DFT results

DyLi5S4 (R-3m) (compare: mixture) was studied in RPBE against the same mixture, where its E_RPBE(compound) − E_RPBE(competing-phase mixture) equals 29 meV/atom.